## Ta$_{4}$WC$_{2}$N$_{3}$ (space group P3m1)
mBEEF results
unit-cell volume: 106.4 Å³
number of formula units Z: 1

## Ta$_{6}$NiGe$_{2}$ (space group P-62m)
PET-OMat-S (machine-learned potential) results
volume of the unit cell (9 atoms): 150.4 Å³

## AgGa$_{6}$Sn (space group P4/mmm)
r2SCAN results
volume of the unit cell (8 atoms): 152.2 Å³

## CaMgAu$_{2}$In$_{2}$ (space group P-3m1)
HSE06 results
unit-cell volume: 136.0 Å³
number of atoms in the cell: 6
volume per atom: 22.67 Å³

## ordered PbTe$_{0.25}$Se$_{0.75}$ (space group Pm-3m)
LDA results
unit cell volume (8 atoms): 235.7 Å³

## Ba4Ge4H (space group Pmc21)
r²SCAN+rVV10 results
unit-cell volume: 524.9 Å³
number of atoms in the cell: 18

## LaZr$_{3}$Al$_{8}$ (space group P3m1)
AM05 results
cell volume: 222.2 Å³
number of formula units Z: 1
volume per atom: 18.51 Å³

## selenium (space group Pm-3m)
LDA results
cell volume (1 atom): 21.30 Å³

## Pb$_{2}$ZnCl$_{6}$ (space group I4/mmm)
PET-OMAD-S (machine-learned potential) results
volume of the unit cell (Z = 2): 417.2 Å³

## Heusler TiCo2Sn (space group Fm-3m)
vdW-DF-cx results
conventional cell volume (Z = 4): 218.8 Å³

## tetragonal hafnia
PBEsol results
unit cell volume: 65.73 Å³
number of formula units Z: 2

## Na2MnSnS4 (space group I-4)
HSE06 results
cell volume: 415.6 Å³
number of formula units Z: 2

## Ni6Pd2Pt (space group P42/mnm)
r2SCAN results
unit cell volume: 220.1 Å³
number of atoms in the cell: 18
volume per atom: 12.23 Å³

## CdZnSeTe (space group R3m)
Stillinger-Weber (force field) results
volume of the conventional unit cell (hexagonal axes): 334.0 Å³
number of atoms in the cell: 12

## beta-RbCuC$_{2}$
HSE06 results
cell volume V: 103.7 Å³
number of atoms in the cell: 4
volume per atom: 25.94 Å³

## Li$_{2}$SrOsO$_{6}$ (space group Fm-3m)
r2SCAN results
cell volume V (40 atoms): 607.2 Å³